Computed values

r²SCAN shifted to the HSE06 gap gives LaTiNbO6 in Pna21 a refractive index at 589 nm (along a) of 2.27, a refractive index at 589 nm (along b) of 2.26 and a refractive index at 589 nm (along c) of 2.37.
r²SCAN+rVV10 shifted to the HSE06 gap predicts that C14H8Cl4N2OS in P-1 has a refractive index at 589 nm (at 29° from c) of 1.72, a refractive index at 589 nm (at 17° from a) of 1.95 and a refractive index at 589 nm (at 53° from b) of 2.04.
r²SCAN+rVV10 shifted to the HSE06 gap predicts that GeSiS3 in P21/c has a refractive index at 589 nm (at 35° from a) of 2.52, a refractive index at 589 nm (along b) of 2.65 and a refractive index at 589 nm (at 18° from c) of 2.72.
r²SCAN+rVV10 shifted to the HSE06 gap predicts that C13H10O3S4 in P-1 has a refractive index at 589 nm (at 48° from c) of 1.32, a refractive index at 589 nm (at 7° from a) of 1.61 and a refractive index at 589 nm (at 34° from b) of 2.15.
r²SCAN+rVV10 shifted to the HSE06 gap predicts that BiSr3Na3Sb2 in P-62m has a refractive index at 589 nm (across c) of 3.91 and a refractive index at 589 nm (along c) of 3.72.
r²SCAN+U shifted to the HSE06 gap gives Co2Li6O7 in P-1 a refractive index at 589 nm (at 20° from c) of 2.48, a refractive index at 589 nm (at 49° from a) of 2.65 and a refractive index at 589 nm (at 47° from b) of 2.94.
r²SCAN+U shifted to the HSE06 gap predicts that HfNiTl2O6 in R3 has a refractive index at 589 nm (across c) of 2.60 and a refractive index at 589 nm (along c) of 2.38.
r²SCAN shifted to the HSE06 gap predicts that Ca2ZnF6 in P21/c has a refractive index at 589 nm (at 10° from c) of 1.44, a refractive index at 589 nm (along b) of 1.46 and a refractive index at 589 nm (at 19° from a) of 1.46.
r²SCAN shifted to the HSE06 gap predicts that AgFrGeO3 in C2/m has a refractive index at 589 nm (at 19° from a) of 1.73, a refractive index at 589 nm (at 12° from c) of 1.81 and a refractive index at 589 nm (along b) of 1.86.
r²SCAN+rVV10 shifted to the HSE06 gap predicts that Sr3Bi2Te2S4 in R-3m has a refractive index at 589 nm (across c) of 3.83 and a refractive index at 589 nm (along c) of 3.36.
r²SCAN+rVV10 shifted to the HSE06 gap predicts that C6H14Mn2N2O10P2 in P21/c has a refractive index at 589 nm (at 36° from c) of 1.62, a refractive index at 589 nm (along b) of 1.62 and a refractive index at 589 nm (at 27° from a) of 1.70.
r²SCAN+rVV10 shifted to the HSE06 gap gives C15H12N6OPbS2 in P-1 a refractive index at 589 nm (at 38° from b) of 1.81, a refractive index at 589 nm (at 22° from a) of 1.99 and a refractive index at 589 nm (at 33° from c) of 2.13.
r²SCAN shifted to the HSE06 gap gives PbK6O5 in I4mm a refractive index at 589 nm (across c) of 1.92 and a refractive index at 589 nm (along c) of 1.85.
r²SCAN+rVV10 shifted to the HSE06 gap gives C16H16O7 in Fdd2 a refractive index at 589 nm (along a) of 1.69, a refractive index at 589 nm (along b) of 1.65 and a refractive index at 589 nm (along c) of 1.60.
r²SCAN shifted to the HSE06 gap gives RbCa(CO3)F in P-6m2 a refractive index at 589 nm (across c) of 1.60 and a refractive index at 589 nm (along c) of 1.49.
r²SCAN+rVV10 shifted to the HSE06 gap gives KCs3Sb2O5 in Cm a refractive index at 589 nm (at 26° from a) of 1.82, a refractive index at 589 nm (along b) of 1.89 and a refractive index at 589 nm (at 32° from c) of 1.92.
r²SCAN shifted to the HSE06 gap predicts that rhombohedral LiTi2P3O12 has a refractive index at 589 nm (across c) of 1.87 and a refractive index at 589 nm (along c) of 1.86.
r²SCAN shifted to the HSE06 gap predicts that Np3RhTl2O12 in P1 has a refractive index at 589 nm (at 37° from c) of 1.95, a refractive index at 589 nm (at 24° from b) of 2.26 and a refractive index at 589 nm (at 32° from a) of 2.58.
r²SCAN shifted to the HSE06 gap predicts that Rb4IrO5 in I4 has a refractive index at 589 nm (across c) of 2.17 and a refractive index at 589 nm (along c) of 1.85.
r²SCAN+rVV10 shifted to the HSE06 gap gives UCs4Se5 in I4 a refractive index at 589 nm (across c) of 2.77 and a refractive index at 589 nm (along c) of 2.37.
r²SCAN+rVV10 shifted to the HSE06 gap gives Np2LiK2S6 in C2/m a refractive index at 589 nm (at 18° from c) of 2.38, a refractive index at 589 nm (at 27° from b) of 2.53 and a refractive index at 589 nm (at 21° from a) of 2.78.
r²SCAN+rVV10 shifted to the HSE06 gap predicts that Ga2Po5 in I4/m has a refractive index at 589 nm (across c) of 6.09 and a refractive index at 589 nm (along c) of 4.65.
r²SCAN shifted to the HSE06 gap predicts that FrAsTeO6 in P312 has a refractive index at 589 nm (across c) of 1.79 and a refractive index at 589 nm (along c) of 1.73.
r²SCAN shifted to the HSE06 gap gives PuCdSr2O6 in P21/c a refractive index at 589 nm (at 24° from a) of 2.12, a refractive index at 589 nm (at 60° from c) of 2.15 and a refractive index at 589 nm (along b) of 2.15.
r²SCAN+rVV10 shifted to the HSE06 gap predicts that KNaCd2Br6 in R3 has a refractive index at 589 nm (across c) of 1.96 and a refractive index at 589 nm (along c) of 1.97.
r²SCAN+U shifted to the HSE06 gap predicts that MoYNa2F8 in P2/m has a refractive index at 589 nm (at 30° from c) of 1.52, a refractive index at 589 nm (along b) of 1.56 and a refractive index at 589 nm (at 33° from a) of 1.58.
r²SCAN shifted to the HSE06 gap predicts that Pb5(PO4)3I in P63/m has a refractive index at 589 nm (across c) of 2.16 and a refractive index at 589 nm (along c) of 2.18.
In experiments on FePO4 (heterosite, Pnma), the refractive index is 1.91 (at 589 nm, greatest principal value, natural mineral, may contain Mn). r²SCAN+U shifted to the HSE06 gap gives FePO4 in P6422 a refractive index at 589 nm (across c) of 1.68 and a refractive index at 589 nm (along c) of 1.70.
r²SCAN+rVV10 shifted to the HSE06 gap gives C3H2N6O2 in P212121 a refractive index at 589 nm (along a) of 1.84, a refractive index at 589 nm (along b) of 1.58 and a refractive index at 589 nm (along c) of 1.83.
r²SCAN+rVV10 shifted to the HSE06 gap predicts that TiRbTe2 in C2/c has a refractive index at 589 nm (at 4° from b) of 2.41, a refractive index at 589 nm (nearly perpendicular to the bc plane) of 2.49 and a refractive index at 589 nm (at 4° from c) of 3.21.
r²SCAN+U shifted to the HSE06 gap gives AlMnLiO4 in Imma a refractive index at 589 nm (along a) of 2.03, a refractive index at 589 nm (along b) of 2.22 and a refractive index at 589 nm (along c) of 2.16.
r²SCAN shifted to the HSE06 gap gives FeK2P2S6 in P21/c a refractive index at 589 nm (nearly perpendicular to the ab plane) of 1.95, a refractive index at 589 nm (along b) of 2.02 and a refractive index at 589 nm (at 8° from a) of 2.22.